First-principles data

SbVO<sub>4</sub> in C2, monoclinic by GGA-PBEsol → volume of the conventional unit cell 196.3 Å³, number of formula units Z 2, volume per atom 16.36 Å³